First-principles data

MACE-MPA-0 (machine-learned potential) gives lithium metasilicate [Cmc21] a unit cell volume of 245.8 Å³, a number of formula units Z of 4 and a volume per atom of 10.24 Å³. PBEsol predicts that RbNaCdS2 [I-4m2] has a unit cell volume (Z = 2) of 258.0 Å³.